First-principles data

- Bi2Se2S (R3m, #160), Sn substitutional on Bi, 3a (0, 0, 0.2), allowed μi giving the lowest defect ΔHf: r2SCAN+rVV10 with HSE06 band edges (remark: further charges may be stable) defect formation energy of the +1 charge state for EF at the valence band edge -0.38 eV, defect formation energy of the 0 charge state for EF at the valence band edge 0.47 eV, defect formation energy of the -1 charge state for EF at the valence band edge 1.15 eV
- AgCuZnSiTe4 (I-4, #82), F substitutional on Te, growth conditions most conducive to defect formation: r2SCAN+rVV10 with HSE06 band edges defect formation energy of the +1 charge state for EF at the valence band edge 1.56 eV, defect formation energy of the -1 charge state for EF at the valence band edge 3.03 eV
- niobium oxide NbO2 (I41/a, #88), vacancy on the O sublattice, at (0.11, 0.39, 0.49), Wyckoff 16f, defect E_form minimized over allowed chemical potentials: r2SCAN with HSE06 band edges (remark: further charges may be stable) defect formation energy of the 0 charge state for EF at the valence band edge 2.17 eV, defect formation energy of the -2 charge state for EF at the valence band edge 5.24 eV
- Sr2Sc2(B2O5)(BO3)2 (P-1, #2), native O interstitial, growth conditions most conducive to defect formation: r2SCAN with HSE06 band edges (remark: further charges may be stable) defect formation energy of the 0 charge state for EF at the valence band edge 2.61 eV, defect formation energy of the -1 charge state for EF at the valence band edge 4.78 eV, defect formation energy of the -2 charge state for EF at the valence band edge 7.10 eV
- Li8N2Te (I41md, #109), native N interstitial, growth conditions most conducive to defect formation: r2SCAN with HSE06 band edges defect formation energy of the +2 charge state for EF at the valence band edge 0.28 eV, defect formation energy of the 0 charge state for EF at the valence band edge 2.03 eV, defect formation energy of the -1 charge state for EF at the valence band edge 4.32 eV, defect formation energy of the -2 charge state for EF at the valence band edge 7.21 eV
- Rb2Te3 (Pnma), Te vacancy, site 4c at 0.24 0.25 0.78, in the growth that favours it most: r2SCAN+rVV10 with HSE06 band edges (remark: further charges may be stable) defect formation energy of the 0 charge state for EF at the valence band edge 0.71 eV, defect formation energy of the -1 charge state for EF at the valence band edge 1.77 eV, defect formation energy of the -2 charge state for EF at the valence band edge 2.66 eV
- tungstenite (WS2) (P63/mmc, #194), Se substitutional on S, growth conditions most conducive to defect formation: r2SCAN+rVV10 with HSE06 band edges defect formation energy of the 0 charge state for EF at the valence band edge 0.02 eV
- CaPdP2O7 (Imma, #74), vacancy on the O sublattice, 16j site at (0.22, 0.14, 0.44), most favorable growth conditions for the defect: r2SCAN with HSE06 band edges (remark: further charges may be stable) defect formation energy of the 0 charge state for EF at the valence band edge 2.20 eV
- delafossite AgScO2 (R-3m), C on O's site, in equilibrium with the phases into which the crystal would decompose: r2SCAN with HSE06 band edges defect formation energy of the +4 charge state for EF at the valence band edge 5.36 eV, defect formation energy of the +3 charge state for EF at the valence band edge 6.38 eV, defect formation energy of the +1 charge state for EF at the valence band edge 9.34 eV, defect formation energy of the 0 charge state for EF at the valence band edge 10.19 eV, defect formation energy of the -1 charge state for EF at the valence band edge 12.51 eV, defect formation energy of the -2 charge state for EF at the valence band edge 15.28 eV
- ordered Hg0.5Zn0.5S (P-4m2, #115), Li substitutional on Hg, growth conditions most conducive to defect formation: r2SCAN with HSE06 band edges defect formation energy of the +1 charge state for EF at the valence band edge 0.55 eV, defect formation energy of the -1 charge state for EF at the valence band edge 0.85 eV
- wurtzite-stannite Cu2CdGeSe4, Li substitutional on Cd, growth conditions most conducive to defect formation: r2SCAN with HSE06 band edges defect formation energy of the 0 charge state for EF at the valence band edge 0.63 eV, defect formation energy of the -1 charge state for EF at the valence band edge 0.68 eV
- zinc beryllium selenide ZnBe3Se4 (P-43m, #215), Li substitutional on Be, growth conditions most conducive to defect formation: r2SCAN with HSE06 band edges defect formation energy of the 0 charge state for EF at the valence band edge 1.25 eV, defect formation energy of the -1 charge state for EF at the valence band edge 1.44 eV